crystal  space group  system  measured  method  calculated band gap [eV]
Ca2TiO4  No. 70  -  -  DFT (r2SCAN)  4.2
InGa4PAs4(11-20)  No. 160  6.0 Å film  -  r²SCAN+D3(BJ)-ATM  0.6
K3Mg2Mn4Zn6P9  Cm  -  -  DFT (r2SCAN)  0.8
Sr2Ge  No. 225  -1.5% uniaxial strain along [111], other dimensions held  -  hybrid DFT (HSE06)  0.7
NaGaSi7  No. 12  -  -  DFT (r2SCAN)  0.2
TcIBr3  No. 9  -  -  hybrid DFT (HSE06)  1.8
MgZrNi4  No. 216  -  -  HSEsol  0.0
cubic Zr3N4  -  -  band gap = 1.6 eV (cubic Th3P4 type, direct; spectroscopy combined with theory, soft X-ray spectroscopy)  DFT (r2SCAN)  1.0